Calculated properties

SrIr2Sb2 [C2/m]; r²SCAN; absolute value of the nuclear quadrupole coupling constant of antimony: 269 MHz; position of the highest-frequency peak in the antimony NQR spectrum: 80.8 MHz
K4Ag3SnF14 [R-3m]; r²SCAN; max. atomic moment: 0.48 μB; μ_0M_s: 0.00 T; lowest energy among non-FM spin configurations, referenced to FM: -57 meV per magnetic atom
C3H12N12O2 [P-1]; r2SCAN+rVV10; formation enthalpy: -0.03 eV/atom
ordered BaCa2PSb0.5As0.5 [I4mm]; SCAN; CBM effective mass: 0.54 m_0
KCuO [I4/mmm], at a temperature of 300 K; r²SCAN; κ_ph: 2.9 W/m-K; κ_L (isotopically pure): 2.9 W/m-K; lattice thermal conductivity at a crystallite size of 100 nm: 2.2 W/m-K; thermal diffusivity α (lattice only): 1.6 mm²/s; C_V/V: 1.84 MJ/(m³ K); heat-capacity-weighted mean anharmonic linewidth relative to frequency (%): 2.4
ScHf2ZrN4 [P2/m]; r²SCAN; DOS(E_F) (with SOC): 0.27 per eV per atom; binding energy per atom relative to free atoms (SOC included): 7.11 eV/atom
YNiSi2 [R-3m]; r²SCAN; calculated bandgap energy: 0.00 eV
hexagonal WSe2(0001) deposited on trigonal TiS2(0001); r2SCAN+rVV10 with HSE06 band edges; VBO (WSe2 − TiS2): -0.05 eV; CBO (WSe2 − TiS2): 0.75 eV
Y2Au3Ga4Al [P-4m2]; r²SCAN; CIE 1976 lightness: 78; CIELAB red-green coordinate a*: -1; b* (CIELAB color): 4; C*_ab: 4
MgIn2S4 [Imma], bands: hse06, direction: fastest, kelvin: 300, field: 100, length: 50, mass: 0.3; ensemble Monte Carlo (on r2SCAN's valleys corrected by HSE06, with an input set by hand) (remark: with an input chosen by hand); maximum electron drift velocity: 1.33 10⁷ cm/s; field strength at which the electron drift velocity rises to 90% of its maximum: 120 kV/cm; threshold field E_th for peak electron velocity: 170 kV/cm; electron velocity roll-off from the peak field E_p to 2E_p: 24 %; drift velocity of electrons in an electric field of 100 kV/cm: 1.06 10⁷ cm/s; electron ⟨E⟩ at 100 kV/cm: 0.091 eV
Cs(NH3)NH2 [Pnma], conduction electrons; HSE06 + spin-orbit coupling; max. power factor/τ (T = 300 K): 2.7 ×10¹⁰ W/(m K² s); max. power factor/τ (T = 600 K): 7.4 ×10¹⁰ W/(m K² s); max. power factor/τ (T = 900 K): 14 ×10¹⁰ W/(m K² s)
SrAuSb [P-6m2], uniaxial [11-20] strain of +1.6%; MACE-MPA-0 (machine-learned potential); lowest zone-centre optic mode frequency (negative when imaginary): 28.09 1/cm
Ba3Nb2SnO9 [P-3m1], biaxially strained by -2% in the (10-10) plane; r²SCAN; density of states N(E) averaged over approximately E_F ± 0.4 eV: 0.281 states/eV per atom; E(ε) − E(0): 11.93 meV/atom; average in-plane stress (σ_xx + σ_yy)/2 (tensile > 0): -6.691 GPa
Li3SrMnN3 [R-3]; r²SCAN; energy separation to the next valence band of the same spin: 0.01 eV
rock-salt KF(100) on monoclinic BiVO4(010); r2SCAN+rVV10; ideal work of separation: 0.582 J/m²; shortest film–substrate distance: 2.49 Å; interface dipole: -2.44 eV
Ta5Se2 [I4/mmm]; PBEsol + spin-orbit coupling; a-axis plasma energy: 4.1 eV; c-axis plasma frequency: 2.2 eV